DFT results

Task: estimate the r2SCAN+U and PBEsol+U result for Ba₂CoO₄ in Pnma.
Answer: static permittivity 19.3

Task: estimate the r2SCAN and PBEsol+U result for PdAlCr₄S₈ in I4̄m2.
Answer: static permittivity 14.6

Task: estimate the r2SCAN result for In₂O(PO₄) in P1̄.
Answer: static permittivity 12.2

Q: What does r2SCAN give for La₂O₂Se in P3̄m1?
A: The static permittivity is 16.1.